{"formula": "Hf3TiN5", "sg": "C2/m", "xc": "r2SCAN", "volume of the conventional unit cell (Z = 4) [Å³]": 438.8}
{"formula": "Hf2NbIn", "sg": "P4/mmm, tetragonal", "xc": "r2SCAN", "volume of the conventional unit cell [Å³]": 83.56, "number of atoms in the cell": 4}
{"formula": "ScHf2Cu3", "sg": "P4/mmm, tetragonal", "xc": "HISS", "volume of the conventional unit cell [Å³]": 103.7, "number of atoms in the cell": 6}
{"formula": "SrLa2Te2F4", "sg": "I4/mmm, tetragonal", "xc": "PBEsol", "volume of the conventional unit cell [Å³]": 368.4, "number of formula units Z": 2}